According to r²SCAN+D3(BJ), CaYCu2Sn2 (P-3m1, trigonal) has a unit cell volume of 131.4 Å³ and a number of atoms in the cell of 6.

According to PBEsol, Fe5Co6Ga (Cmmm, orthorhombic) has a unit cell volume of 265.9 Å³, a number of formula units Z of 2 and a volume per atom of 11.08 Å³.

According to HSE06+D3, C18H8N4O2 (C2/m, monoclinic) has a unit cell volume (64 atoms) of 630.9 Å³.

At the PBEsol level, HfTaHgC (R3m) shows a unit cell volume (hexagonal axes, Z = 3) of 190.1 Å³.

According to HSE06, Ba2PdPtS12 (P-1, triclinic) has a unit cell volume (16 atoms) of 481.7 Å³.

According to revPBE, YCu2 (Imma, orthorhombic) has a unit cell volume (Z = 4) of 222.6 Å³ and a volume per atom of 18.55 Å³.

According to r²SCAN+rVV10, C13H12Cl2FeN3O3 (P-1) has a unit cell volume of 716.7 Å³, a number of formula units Z of 2 and a volume per atom of 10.54 Å³.

According to r²SCAN, ScInO (R-3m, rhombohedral) has a unit cell volume (hexagonal axes) of 316.6 Å³ and a number of atoms in the cell of 18.

At the r²SCAN+D3(BJ) level, HfRuIBr5 (Cm, monoclinic) shows a unit cell volume (16 atoms) of 484.6 Å³.

At the PBEsol level, W3SeO12 (Pmm2, orthorhombic) shows a unit cell volume of 213.8 Å³ and a number of atoms in the cell of 16.

According to PBEsol, Ni3CuAl2 (Cmmm, orthorhombic) has a unit cell volume (Z = 2) of 137.0 Å³.

At the r²SCAN level, hexagonal perovskite Ba5Ta4O15 shows a unit cell volume (Z = 1) of 345.1 Å³.

At the MACE-MPA-0 (machine-learned potential) level, CaPtGeH (P4/nmm) shows a unit cell volume of 132.3 Å³ and a number of formula units Z of 2.

According to r²SCAN+rVV10, MoPtPdNi (P4mm, tetragonal) has a unit cell volume of 55.29 Å³, a number of atoms in the cell of 4 and a volume per atom of 13.82 Å³.

At the r²SCAN level, Sm3Ir2Si2 (Cmcm, orthorhombic) shows a unit cell volume (Z = 4) of 583.0 Å³.

At the r²SCAN+SOC level, AuAl (P213, cubic) shows a unit cell volume (8 atoms) of 131.4 Å³.